1. BiY4As2Se [P2/m], Ta(Y) center (next to 3 As, 2 Bi and 1 Se), substituted fraction x = 1/16: r²SCAN substitution energy E_sub 3.98 eV
2. Zn2Pt3Mg3 [P63/mcm], Al(Zn) center, substituted fraction x = 1/8: r²SCAN (remark: doubtful) substitution energy E_sub -0.73 eV
3. Hf4ZnInN2 [P-6m2], Ni substituting for Zn, 1 in 4: r²SCAN substitution energy E_sub 0.34 eV
4. 2H-molybdenum ditelluride, Ir(Mo) center, substituted fraction x = 1/8: SCAN+rVV10 substitution energy E_sub 1.50 eV
5. zinc-blende aluminum arsenide [F-43m], Cl(As) center, substituted fraction x = 1/27: PBEsol (remark: doubtful) substitution energy E_sub 1.53 eV
6. beryllium diphosphide [C2/c], Rh(P) center (site 1 of 5), substituted fraction x = 1/16: PBEsol substitution energy E_sub 1.39 eV
7. HfNi2B2 [I4/mmm], Zr substituting for Hf, 1 in 5: r²SCAN+SOC substitution energy E_sub 0.05 eV
8. Ga4Pd3Y [P4/mmm], Zn(Ga) center, substituted fraction x = 1/16: SG4 (remark: doubtful: it includes the strain energy of another functional's geometry) substitution energy E_sub 0.42 eV
9. γ′-Co3Ta, Sb(Co) center, substituted fraction x = 1/24: r²SCAN+rVV10 (remark: doubtful) substitution energy E_sub 0.82 eV
10. Al4CoRh2 [P4/mmm], Ni(Rh) center (site 1 of 2), substituted fraction x = 1/8: r²SCAN substitution energy E_sub 0.63 eV
11. ScZrPd6 [P4/mmm], Ti substituting for Zr, 1 in 4: PBEsol substitution energy E_sub 0.83 eV
12. SC16 gallium arsenide, Bi(As) center, substituted fraction x = 1/16: SCAN+rVV10 (remark: doubtful: it includes the strain energy of another functional's geometry) substitution energy E_sub 0.96 eV
13. InZn3La [C2/m], Cd(Zn) center (4-fold site), substituted fraction x = 1/18: PBEsol substitution energy E_sub 0.04 eV
14. ThNa2F6 [P321], S(F) center (3-fold site), substituted fraction x = 1/18: SevenNet-l3i5 (machine-learned potential) substitution energy E_sub 5.44 eV
15. MoSi2-type Au2Al [I4/mmm], Mg substituting for Al, 1 in 9: r²SCAN+SOC (remark: doubtful: it includes the strain energy of another functional's geometry) substitution energy E_sub -0.52 eV
16. copper(II) tantalate [Imm2], Ti(Ta) center, substituted fraction x = 1/8: MACE-MPA-0 (machine-learned potential) substitution energy E_sub 1.36 eV
17. In2CuAuTe4 [I-4], Cd(Au) center, substituted fraction x = 1/5: BEEF-vdW (remark: doubtful: it includes the strain energy of another functional's geometry) substitution energy E_sub -0.47 eV
18. NbTa2Hf3C6 [P-3m1], Ti(Hf) center (site 2 of 2), substituted fraction x = 1/9: HSE06 substitution energy E_sub 0.27 eV
19. Cr3V [P4/mmm], Mo(V) center, substituted fraction x = 1/8: PBEsol substitution energy E_sub 0.49 eV
20. Al7AgLa2 [P4mm], Ga(Al) center (site 4 of 5), substituted fraction x = 1/28: r²SCAN substitution energy E_sub -0.16 eV